We ran HSE06+SOC on p-type transport in monoclinic BiP₃O₉ (P2₁/c, no. 14) and found that its thermoelectric power (TEP) at 600 K with doping of 1e+18 per cubic centimetre is 667 μV K⁻¹, its thermoelectric power (TEP) at 600 K with doping of 1e+19 per cubic centimetre is 469 μV K⁻¹, its thermoelectric power (TEP) at 600 K with doping of 1e+20 per cubic centimetre is 273 μV K⁻¹ and its thermoelectric power (TEP) at 600 K with doping of 1e+21 per cubic centimetre is 95 μV K⁻¹. When conduction electrons in monoclinic In₃AsSe₃ (Cm, no. 8) is calculated with HSE06+SOC, the thermoelectric power (TEP) at 600 K with doping of 1e+18 per cubic centimetre is -314 μV K⁻¹, the thermoelectric power (TEP) at 600 K with doping of 1e+19 per cubic centimetre is -139 μV K⁻¹ and the thermoelectric power (TEP) at 600 K with doping of 1e+20 per cubic centimetre is -45 μV K⁻¹. When p-type transport in orthorhombic SnS (Pnma, no. 62) is calculated with r2SCAN+SOC (remark: The undoped crystal's own electrons and holes change the coefficient by 10 μV/K or more up to 10¹⁸ per cm³ at 900 K, and the second set's often at heavier doping and lower temperature too. Those values hang on the gap, and on giving electrons and holes the same relaxation time. r2SCAN usually makes a gap too narrow. HSE06 gives these bands a gap of 1.17 eV), the thermoelectric power (TEP) at 600 K with doping of 1e+18 per cubic centimetre is 600 μV K⁻¹, the thermoelectric power (TEP) at 600 K with doping of 1e+19 per cubic centimetre is 403 μV K⁻¹, the thermoelectric power (TEP) at 600 K with doping of 1e+20 per cubic centimetre is 213 μV K⁻¹ and the thermoelectric power (TEP) at 600 K with doping of 1e+21 per cubic centimetre is 69 μV K⁻¹. We ran r2SCAN+SOC on electrons in MgCd7Te8 (F-43m) and found that its thermoelectric power (TEP) at 600 K with doping of 1e+18 per cubic centimetre is -302 μV K⁻¹, its thermoelectric power (TEP) at 600 K with doping of 1e+19 per cubic centimetre is -130 μV K⁻¹ and its thermoelectric power (TEP) at 600 K with doping of 1e+20 per cubic centimetre is -42 μV K⁻¹. When p-type transport in rhombohedral K₂SrBe₂F₈ (R3̄m, no. 166) is calculated with r2SCAN+SOC (remark: The holes are so heavy that they may hop rather than move in bands, which the calculation assumes), the thermoelectric power (TEP) at 600 K with doping of 1e+18 per cubic centimetre is 886 μV K⁻¹, the thermoelectric power (TEP) at 600 K with doping of 1e+19 per cubic centimetre is 688 μV K⁻¹, the thermoelectric power (TEP) at 600 K with doping of 1e+20 per cubic centimetre is 490 μV K⁻¹ and the thermoelectric power (TEP) at 600 K with doping of 1e+21 per cubic centimetre is 293 μV K⁻¹. When electrons in CuBeGaSe3 (Cm) is calculated with r2SCAN+SOC, the thermoelectric power (TEP) at 600 K with doping of 1e+18 per cubic centimetre is -439 μV K⁻¹, the thermoelectric power (TEP) at 600 K with doping of 1e+19 per cubic centimetre is -262 μV K⁻¹ and the thermoelectric power (TEP) at 600 K with doping of 1e+20 per cubic centimetre is -138 μV K⁻¹. When electrons in Ba3CaGe2O8 (P-3m1) is calculated with HSE06+SOC, the thermoelectric power (TEP) at 600 K with doping of 1e+18 per cubic centimetre is -465 μV K⁻¹, the thermoelectric power (TEP) at 600 K with doping of 1e+19 per cubic centimetre is -271 μV K⁻¹ and the thermoelectric power (TEP) at 600 K with doping of 1e+20 per cubic centimetre is -105 μV K⁻¹. When conduction electrons in orthorhombic Pb₂O₃ (Cmcm, no. 63) is calculated with r2SCAN+SOC, the thermoelectric power (TEP) at 600 K with doping of 1e+18 per cubic centimetre is -501 μV K⁻¹, the thermoelectric power (TEP) at 600 K with doping of 1e+19 per cubic centimetre is -305 μV K⁻¹, the thermoelectric power (TEP) at 600 K with doping of 1e+20 per cubic centimetre is -131 μV K⁻¹ and the thermoelectric power (TEP) at 600 K with doping of 1e+21 per cubic centimetre is -50 μV K⁻¹. We ran r2SCAN+SOC on electrons in hexagonal LaCl3 (P63/m) (remark: The electrons are so heavy that they may hop rather than move in bands, which the calculation assumes) and found that its thermoelectric power (TEP) at 600 K with doping of 1e+18 per cubic centimetre is -918 μV K⁻¹, its thermoelectric power (TEP) at 600 K with doping of 1e+19 per cubic centimetre is -719 μV K⁻¹, its thermoelectric power (TEP) at 600 K with doping of 1e+20 per cubic centimetre is -521 μV K⁻¹ and its thermoelectric power (TEP) at 600 K with doping of 1e+21 per cubic centimetre is -322 μV K⁻¹. When electrons in Ba3ZnON2 (P4/mmm) is calculated with HSE06+SOC, the thermoelectric power (TEP) at 600 K with doping of 1e+18 per cubic centimetre is -586 μV K⁻¹, the thermoelectric power (TEP) at 600 K with doping of 1e+19 per cubic centimetre is -389 μV K⁻¹, the thermoelectric power (TEP) at 600 K with doping of 1e+20 per cubic centimetre is -200 μV K⁻¹ and the thermoelectric power (TEP) at 600 K with doping of 1e+21 per cubic centimetre is -65 μV K⁻¹. We ran r2SCAN+SOC on p-type transport in tetragonal PbSe₂ (I4/mcm, no. 140) (remark: The undoped crystal's own electrons and holes change the coefficient by 10 μV/K or more up to 10²⁰ per cm³ at 300 K, up to 10²⁰ at 600 K and up to 10²⁰ at 900 K, and the second set's often at heavier doping and lower temperature too. Those values, of which some even have their sign reversed, hang on the overlap, and on giving electrons and holes the same relaxation time. r2SCAN can close a real gap. HSE06 gives these bands no gap) and found that its thermoelectric power (TEP) at 600 K with doping of 1e+18 per cubic centimetre is -23 μV K⁻¹, its thermoelectric power (TEP) at 600 K with doping of 1e+19 per cubic centimetre is -15 μV K⁻¹, its thermoelectric power (TEP) at 600 K with doping of 1e+20 per cubic centimetre is 65 μV K⁻¹ and its thermoelectric power (TEP) at 600 K with doping of 1e+21 per cubic centimetre is 55 μV K⁻¹. When p-type transport in orthorhombic RbPbPS₄ (P2₁2₁2₁, no. 19) is calculated with r2SCAN+SOC, the thermoelectric power (TEP) at 600 K with doping of 1e+18 per cubic centimetre is 784 μV K⁻¹, the thermoelectric power (TEP) at 600 K with doping of 1e+19 per cubic centimetre is 586 μV K⁻¹, the thermoelectric power (TEP) at 600 K with doping of 1e+20 per cubic centimetre is 388 μV K⁻¹ and the thermoelectric power (TEP) at 600 K with doping of 1e+21 per cubic centimetre is 192 μV K⁻¹. We ran HSE06+SOC on conduction electrons in melilite-type Ba₂ZnGe₂O₇ and found that its thermoelectric power (TEP) at 600 K with doping of 1e+18 per cubic centimetre is -463 μV K⁻¹, its thermoelectric power (TEP) at 600 K with doping of 1e+19 per cubic centimetre is -268 μV K⁻¹ and its thermoelectric power (TEP) at 600 K with doping of 1e+20 per cubic centimetre is -104 μV K⁻¹. We ran r2SCAN+SOC on conduction electrons in monoclinic BaSi(PO₄)₂ (C2/m, no. 12) and found that its thermoelectric power (TEP) at 600 K with doping of 1e+18 per cubic centimetre is -502 μV K⁻¹, its thermoelectric power (TEP) at 600 K with doping of 1e+19 per cubic centimetre is -306 μV K⁻¹, its thermoelectric power (TEP) at 600 K with doping of 1e+20 per cubic centimetre is -131 μV K⁻¹ and its thermoelectric power (TEP) at 600 K with doping of 1e+21 per cubic centimetre is -39 μV K⁻¹. We ran r2SCAN+SOC on electrons in Sr4(CN2)N2 (Pnma) and found that its thermoelectric power (TEP) at 600 K with doping of 1e+18 per cubic centimetre is -487 μV K⁻¹, its thermoelectric power (TEP) at 600 K with doping of 1e+19 per cubic centimetre is -292 μV K⁻¹ and its thermoelectric power (TEP) at 600 K with doping of 1e+20 per cubic centimetre is -119 μV K⁻¹. When conduction electrons in monoclinic OsSbTe (P2₁/c, no. 14) is calculated with HSE06+SOC, the thermoelectric power (TEP) at 600 K with doping of 1e+18 per cubic centimetre is -670 μV K⁻¹, the thermoelectric power (TEP) at 600 K with doping of 1e+19 per cubic centimetre is -473 μV K⁻¹, the thermoelectric power (TEP) at 600 K with doping of 1e+20 per cubic centimetre is -284 μV K⁻¹ and the thermoelectric power (TEP) at 600 K with doping of 1e+21 per cubic centimetre is -143 μV K⁻¹.